1. GaBP2 (P-4m2): GGA-PBE V/N 15.9 Å³ per atom
2. Sr3CaSb2O (No. 71): r²SCAN net spin moment 0.00 μ_B/atom
3. Hf4C3N (No. 221), phosphorus replacing carbon, 1 in 12: GGA-PBEsol (remark: doubtful) energy of substitution 1.10 eV
4. BaSrPtAg (No. 59): GGA-PBE density 6.92 g cm⁻³, decomposition energy (negative if stable) 22 meV atom⁻¹, cohesive energy 3.44 eV/atom, DOS at the Fermi level 0.59 per eV per atom